Sn₄PtBa (space group Cmcm) by r2SCAN → n(Sn 5p) per atom summed over filled states 2.7, DOS-weighted average of E − E_F over occupied Sn 5p states -3.13 eV
ReAlGe (space group I4mm) by r2SCAN → electron density-of-states effective mass 0.99 m0, effective conduction band density of states (300 K) 2.5e+19 cm^-3, spacing of the two lowest CBs 1.38 eV, m_h 0.36 m0, density of states effective mass of holes 1.1 m0, effective density of states at the valence band edge at 300 K 2.8e+19 cm^-3
Na2OsO5 (space group Cc) by r²SCAN shifted to the HSE06 gap → absorption threshold for vertical transitions at α = 1 μm⁻¹ 3.07 eV, calculated offset of the absorption onset above the band gap 0.19 eV, absorption threshold for vertical transitions at α = 10 μm⁻¹ 3.81 eV, α_dir(589 nm) 0.00 per μm, η_max of an ideal 0.5 μm thick solar cell (direct transitions only) 3.2 %
WAlO₄ (space group C2/m) by an independent-particle absorption spectrum (r²SCAN, shifted to G0W0's gap) → calculated blueshift of the optical absorption onset from the electronic band gap 0.10 eV, refractive-index anisotropy at 589 nm 0.477, real refractive index (589 nm) 2.35
ordered Cd₀.₅Zn₀.₅Se (space group I4̄2d), Eu substituting for Cd (EuCd), in the growth that favours it most by r²SCAN+rVV10 with HSE06 band edges → formation energy at the VBM for charge state +1 0.66 eV, formation energy at the VBM for charge state 0 1.28 eV
ScAgTe₂ (space group R3̄m) by r²SCAN+rVV10 → V_zz at the Ag nucleus -0.44 ×10²¹ V/m², Ag-site field-gradient asymmetry parameter 0.00, V_zz at the Sc nucleus -0.28 ×10²¹ V/m², Sc-site field-gradient asymmetry parameter 0.00, Sc quadrupolar coupling constant C_Q (absolute value) 1.50 MHz, highest NQR transition frequency for Sc 0.321 MHz
V₄Bi₃GdO₁₆ (space group C222), gadolinium-155 Mössbauer spectra by r2SCAN → Gd isomer shift relative to the SmPd₃ source 0.61 mm/s, signed quadrupole coupling constant (QCC) of Gd 2.75 mm/s, V_zz at the Gd nucleus 6.25 ×10²¹ V/m², Gd-site field-gradient asymmetry parameter 0.21
Sc₃YO₆ (space group P2₁/m), Co substituting for Sc (CoSc), site 2e at 0.17 0.25 0.59, in the growth that favours it most by r²SCAN with HSE06 band edges → formation energy for E_F in the middle of the band gap 0.64 eV
PbNiLuLi (space group F4̄3m) by HSE06 → formation energy -0.48 eV per atom
Mg2Ir2In (space group P4/mbm) by r2SCAN → average atomic basin volume of magnesium from Bader analysis 6.1 Å³, average atomic basin volume of iridium from Bader analysis 29.3 Å³, average atomic basin volume of indium from Bader analysis 20.6 Å³
CaCu6As2 (space group P4/mmm) by optB88-vdW (remark: doubtful: it includes the strain energy of another functional's geometry) → formation energy -0.22 eV per atom
In₂O₃ (space group Pbcn), vacant O site (VO), site 4c at 0 0.96 0.25, in the growth that favours it most by r²SCAN with HSE06 band edges (remark: further charges may be stable) → formation energy for E_F in the middle of the band gap -1.73 eV
Sc₂Sr₂O₅ (space group C2/m), (100)-oriented surface by r²SCAN+rVV10 (remark: about 1.4 eV less on a face of like energy) → surface semi-local DFT electron affinity (EA) 0.98 eV, surface semilocal IP 4.97 eV
InNi₂Nb₂ (space group P4₂/mnm) by r2SCAN → ⟨q_Bader⟩(Nb) 1.01 e, ⟨q_Bader⟩(Ni) -0.94 e, ⟨q_Bader⟩(In) -0.15 e
Pt₃NiGe₂ (space group Ibam) by r2SCAN → formation energy -0.34 eV per atom
IrFr₃H₆ (space group Fm3̄m), iridium-193 Mössbauer spectra by r2SCAN → Ir Mössbauer shift δ (w.r.t. Ir metal) 0.01 mm/s, Ir Mössbauer ΔE_Q 0.00 mm/s
Sn₂CdPbS₄ (space group C2/m) by PBEsol → G_H 25.55 GPa, polycrystalline Young's modulus (Hill) 66.93 GPa, highest phonon frequency at q = 0 for the cell used in the calculation 241.9 cm^-1, Poisson's ratio (Voigt–Reuss–Hill average) 0.310, longitudinal wave velocity of the polycrystalline aggregate 3.903 km s⁻¹, polycrystalline transverse sound velocity 2.049 km s⁻¹
LiMg2ReN4 (space group Pmn21) by r2SCAN → rms vibrational amplitude of lithium along a single axis at T = 0 K 0.086 Å, rms vibrational amplitude of magnesium along a single axis at T = 0 K 0.052 Å, rms vibrational amplitude of rhenium along a single axis at T = 0 K 0.027 Å, rms vibrational amplitude of nitrogen along a single axis at T = 0 K 0.055 Å
Mo₂WV (space group Fm3̄m) by r2SCAN → reflectance at a wavelength of 450 nm 55 %, reflectance at a wavelength of 550 nm 57 %, reflectance at a wavelength of 633 nm 59 %, reflectance at a wavelength of 650 nm 59 %
NH₄ScAs₂O₇ (space group P2₁/c) by r²SCAN shifted to the HSE06 gap → real part of the refractive index at 589 nm with the electric field 12° off the a axis 1.67, refractive index along the b axis at 589 nm 1.68, refractive index at 589 nm at 30° to the c axis 1.70
HoY2Ag3S6 (space group C2/m) by r²SCAN+rVV10 shifted to the HSE06 gap (remark: 4f levels left out) → absorption threshold for vertical transitions at α = 1 μm⁻¹ 3.40 eV, calculated offset of the absorption onset above the band gap 0.42 eV, absorption threshold for vertical transitions at α = 10 μm⁻¹ 3.57 eV, α_dir(589 nm) 0.00 per μm, η_max of an ideal 0.5 μm thick solar cell (direct transitions only) 1.7 %
Nb₄Ba₄O₁₁ (space group P4/mmm), (112)-oriented surface by r2SCAN → specific surface energy 1.36 J m-2
Gd₅Sb₃ (space group P6₃/mcm), gadolinium-155 Mössbauer spectra by r²SCAN+rVV10 → mean isomer shift δ with respect to a source in SmPd₃ 0.48 mm/s
beta-As2Te3 (space group R-3m), (0001) surface, ending in Te over As by r²SCAN+rVV10 → displacement of surface tellurium atoms away from the middle of the slab -0.01 Å